First-principles data

Compound, Space group, Theory, Remark, Magnetic moment [μB per formula unit]
H1 I3, "P-1, No. 2", r2SCAN+rVV10, -, 0.00
Mn1 Sn1 Te4 Tl2, "I-42m, No. 121", PBEsol+SOC, -, 0.00
Ir3Co4Rh, P4mm, r2SCAN, another spin order may be lower, 9.13
S7 Te1 V1 W3, "P3m1, No. 156", r2SCAN, another spin order may be lower, 0.93
O6 Ru1 Y2 Zn1, "Pbcm, No. 57", r2SCAN, the magnetic order is undecided, 0.00
B4 Ni7 O16 U1, "Pnnm, No. 58", r2SCAN+U, the magnetic order is undecided, 0.00
CoNi2Cu, R-3m, BEEF-vdW, -, 2.74
Mg1 O4 Pu1, "Cmmm, No. 65", r2SCAN, -, 0.00
scheelite-type yttrium orthovanadate, "I4_1/a, No. 88", r2SCANh, -, 0.00
Co3 Fe1 Ni6 Pt4, "Pm, No. 6", PBEsol, another spin order may be lower, 13.16
TlFe4Te5, Pmm2, r2SCAN, -, 0.00
Fe1 Lu1 N1 O1, "P4/mmm, No. 123", HSE06, another spin order may be lower, 4.0
Lu1 Mn2, "Cmcm, No. 63", r2SCAN, -, 0.00
Al1 Cd1 Ga1 Te4, "C222_1, No. 20", r2SCAN+rVV10, -, 0.00
H1 Mo1 N2, "P3m1, No. 156", r2SCAN, the magnetic order is undecided, 0.19
CsTaSb2, I4/mcm, r2SCAN+rVV10, -, 0.00